Simulation summary

| formula | symmetry | functional | remark | result |
|---|---|---|---|---|
| tetragonal SrTiO3 | I4/mcm | DFT (LDA) | - | unit cell volume (Z = 4) 229.8 Å³ |
| Cs2Rh3Nb3Te12 | P1 | r2SCAN+rVV10 | - | unit cell volume 681.0 Å³; number of formula units Z 1; volume per atom 34.05 Å³ |
| CuHg2GaS4 | I-4 | DFT-PBEsol | - | unit cell volume (Z = 2) 345.3 Å³ |
| MgMo3SeS3 | P-1 | DFT-r2SCAN | - | unit cell volume (16 atoms) 300.5 Å³ |
| CuSnO2 | P4mm | DFT (LDA) | - | unit cell volume (Z = 1) 59.04 Å³ |
| cubic perovskite CsCdBr3 | Pm-3m | PBEsol+D3 | - | unit cell volume 159.4 Å³; number of atoms in the cell 5 |
| CaCdLaAg | P4mm | BEEF-vdW | - | unit cell volume 115.8 Å³; number of atoms in the cell 4 |
| Zr2NS | R-3m | DFT (LDA) | - | unit cell volume (hexagonal axes, Z = 3) 173.6 Å³ |
| WMoRu3Ir3 | Amm2 | DFT (LDA) | - | unit cell volume 222.0 Å³; number of atoms in the cell 16 |
| HfNbCSi | R3m | DFT-r2SCAN | - | unit cell volume (hexagonal axes, Z = 3) 177.5 Å³ |
| cubic PbHfO3 | - | DFT-PBEsol | - | unit cell volume 70.22 Å³; number of atoms in the cell 5 |
| InAl2P2As | I-4m2 | DFT-PBEsol | - | unit cell volume (Z = 2) 273.2 Å³ |
| Hf | Fm-3m | DFT-PBEsol | - | unit cell volume 86.62 Å³; number of atoms in the cell 4; volume per atom 21.65 Å³ |
| KCdSbCl6 | P312 | DFT (LDA) | - | unit cell volume (9 atoms) 253.3 Å³ |
| MgAg2MoSe4 | I-4 | DFT-r2SCAN | not the ground state | unit cell volume 420.6 Å³; number of atoms in the cell 16 |
| Ag2HgSnSe2S2 | C2 | DFT-HSE06 | - | unit cell volume 424.5 Å³; number of atoms in the cell 16; volume per atom 26.53 Å³ |
| MoRe | P42/mmc | DFT-r2SCAN | - | unit cell volume (8 atoms) 122.3 Å³ |
| La4Co2Zn2Cd | P2/m | MACE-MPA-0 (machine-learned potential) | - | unit cell volume (Z = 1) 220.3 Å³ |
| LiRh2Bi | Fm-3m | DFT-r2SCAN | - | unit cell volume 249.0 Å³; number of atoms in the cell 16; volume per atom 15.56 Å³ |
| HfZrF8 | C222 | PBE+D3(BJ) | - | unit cell volume 251.8 Å³; number of formula units Z 2; volume per atom 12.59 Å³ |
| Cu2TaNbO6 | R3 | DFT-PBE | - | unit cell volume (hexagonal axes, 30 atoms) 339.1 Å³ |
| VS2 | Pbcn | DFT-PBEsol | - | unit cell volume 189.0 Å³; number of atoms in the cell 12; volume per atom 15.75 Å³ |
| Sc2Br3Cl | C2/m | r2SCAN+rVV10 | - | unit cell volume 619.9 Å³; number of atoms in the cell 24 |
| Sc2GaAlTe6 | Pmn21 | DFT-r2SCAN | - | unit cell volume 655.0 Å³; number of atoms in the cell 20; volume per atom 32.75 Å³ |
| Ti2Nb4Ni9 | C2/m | DFT-PBEsol | - | unit cell volume (Z = 2) 387.4 Å³ |
| SnGeSi4N8 | Pm | PET-OMAD-S (machine-learned potential) | - | unit cell volume 164.1 Å³; number of formula units Z 1 |
| Cu | Fm-3m | DFT-PBE | - | unit cell volume 48.33 Å³; number of atoms in the cell 4; volume per atom 12.08 Å³ |
| PbB2S4 | I422 | MACE-MPA-0 (machine-learned potential) | - | unit cell volume (14 atoms) 274.3 Å³; volume per atom 19.59 Å³ |
| MgHfN2 | I41/amd | DFT-r2SCAN | - | unit cell volume 178.4 Å³; number of formula units Z 4 |
| La2Ni4PdSi3 | P-4m2 | DFT-r2SCAN | - | unit cell volume 164.1 Å³; number of formula units Z 1 |
| Li4SrP2 | R-3m | DFT-HSE06 | - | unit cell volume (hexagonal axes) 369.7 Å³; number of formula units Z 3; volume per atom 17.61 Å³ |
| Mg2Hg2S3Te | R3m | PET-OMat-S (machine-learned potential) | - | unit cell volume (hexagonal axes) 662.9 Å³; number of formula units Z 3 |